DFT results

[r2SCAN+rVV10] Na4VS4 (space group I-42m): conduction-band density-of-states effective mass = 4.4 m₀, N_C (300 K) = 2.3e+20 per cm³, energy offset of the next same-spin conduction band = 0.72 eV, hole effective mass = 14 m₀, hole DOS mass m_dh = 12 m₀, valence-band effective DOS at room temperature = 1e+21 per cm³
[DFT-r2SCAN] cubic Al3 Br1 Ge3 Na4 O12 (space group P-43n): conduction-band density-of-states effective mass = 0.47 m₀, N_C (300 K) = 8e+18 per cm³, CB1–CB2 separation = 1.71 eV, hole DOS mass m_dh = 32 m₀, valence-band effective DOS at room temperature = 4.6e+21 per cm³, energy separation ΔE to the next valence band = 0.00 eV
[r2SCAN+rVV10] SmPoCl (space group P4/nmm): conduction-band density-of-states effective mass = 0.45 m₀, N_C (300 K) = 7.5e+18 per cm³, CB1–CB2 separation = 0.88 eV, hole effective mass = 0.37 m₀, hole DOS mass m_dh = 0.88 m₀, valence-band effective DOS at room temperature = 2.1e+19 per cm³
[DFT-r2SCAN] Ca2RuH6 (space group Fm-3m): conduction-band density-of-states effective mass = 1.5 m₀, N_C (300 K) = 4.4e+19 per cm³, CB1–CB2 separation = 1.28 eV, hole effective mass = 12 m₀, hole DOS mass m_dh = 37 m₀, valence-band effective DOS at room temperature = 5.6e+21 per cm³
[DFT-r2SCAN] BaSr3Pu2N6 (space group C2/m): conduction-band density-of-states effective mass = 8.9 m₀, N_C (300 K) = 6.6e+20 per cm³, energy offset of the next same-spin conduction band = 0.00 eV, hole effective mass = 4.1 m₀, hole DOS mass m_dh = 3.4 m₀, valence-band effective DOS at room temperature = 1.6e+20 per cm³
[DFT-r2SCAN] triclinic In4 O12 Sn3 (space group P-1): conduction-band density-of-states effective mass = 0.20 m₀, N_C (300 K) = 2.2e+18 per cm³, CB1–CB2 separation = 2.08 eV, hole effective mass = 9.7 m₀, hole DOS mass m_dh = 11 m₀, valence-band effective DOS at room temperature = 8.9e+20 per cm³
[r2SCAN+rVV10] CeSnAsN (space group R-3m): conduction-band density-of-states effective mass = 17 m₀, N_C (300 K) = 1.8e+21 per cm³, CB1–CB2 separation = 0.07 eV, hole effective mass = 1.5 m₀, hole DOS mass m_dh = 1.8 m₀, valence-band effective DOS at room temperature = 6.2e+19 per cm³
[r2SCAN+rVV10] 1T-PtS2 (space group P-3m1): conduction-band density-of-states effective mass = 1.2 m₀, N_C (300 K) = 3.2e+19 per cm³, CB1–CB2 separation = 0.88 eV, hole effective mass = 0.78 m₀, hole DOS mass m_dh = 3.3 m₀, valence-band effective DOS at room temperature = 1.5e+20 per cm³
[DFT-r2SCAN] monoclinic Cu1 O8 P2 V1 (space group P21/m): conduction-band density-of-states effective mass = 6.5 m₀, N_C (300 K) = 4.2e+20 per cm³, energy offset of the next same-spin conduction band = 0.00 eV, hole effective mass = 7.0 m₀, hole DOS mass m_dh = 6.8 m₀, valence-band effective DOS at room temperature = 4.5e+20 per cm³
[r2SCAN+U+rVV10] monoclinic Ba1 Cl8 Mo1 Tl2 (space group P2/m): conduction-band density-of-states effective mass = 1.7 m₀, N_C (300 K) = 5.7e+19 per cm³, energy offset of the next same-spin conduction band = 1.82 eV, hole effective mass = 2.4 m₀, hole DOS mass m_dh = 2.6 m₀, valence-band effective DOS at room temperature = 1e+20 per cm³
[r2SCAN+U] cubic Sr2CrSbO6: conduction-band density-of-states effective mass = 0.58 m₀, N_C (300 K) = 1.1e+19 per cm³, energy offset of the next same-spin conduction band = 0.43 eV, hole effective mass = 2.5 m₀, hole DOS mass m_dh = 3.8 m₀, valence-band effective DOS at room temperature = 1.9e+20 per cm³
[DFT-r2SCAN] monoclinic Ca1 Nb2 O11 P2 (space group C2/c): conduction-band density-of-states effective mass = 5.2 m₀, N_C (300 K) = 3e+20 per cm³, CB1–CB2 separation = 0.00 eV, hole effective mass = 5.1 m₀, hole DOS mass m_dh = 4.7 m₀, valence-band effective DOS at room temperature = 2.5e+20 per cm³
[r2SCAN+rVV10] GeF2 (space group Pnma): conduction-band density-of-states effective mass = 1.7 m₀, N_C (300 K) = 5.3e+19 per cm³, CB1–CB2 separation = 0.32 eV, hole effective mass = 4.9 m₀, hole DOS mass m_dh = 8.8 m₀, valence-band effective DOS at room temperature = 6.6e+20 per cm³
[r2SCAN+rVV10] ikaite (CaCO3·6H2O): conduction-band density-of-states effective mass = 0.58 m₀, N_C (300 K) = 1.1e+19 per cm³, CB1–CB2 separation = 0.95 eV, hole DOS mass m_dh = 36 m₀, valence-band effective DOS at room temperature = 5.3e+21 per cm³, energy separation ΔE to the next valence band = 0.00 eV
[DFT-r2SCAN] K2LiAlCl6 (space group Fm-3m): conduction-band density-of-states effective mass = 0.58 m₀, N_C (300 K) = 1.1e+19 per cm³, CB1–CB2 separation = 1.42 eV, hole effective mass = 1.8 m₀, hole DOS mass m_dh = 7.1 m₀, valence-band effective DOS at room temperature = 4.7e+20 per cm³
[DFT-r2SCAN] monoclinic Ca3 Cs2 O16 S4 (space group P21/c): conduction-band density-of-states effective mass = 0.54 m₀, N_C (300 K) = 9.9e+18 per cm³, CB1–CB2 separation = 1.00 eV, hole effective mass = 19 m₀, hole DOS mass m_dh = 15 m₀, valence-band effective DOS at room temperature = 1.4e+21 per cm³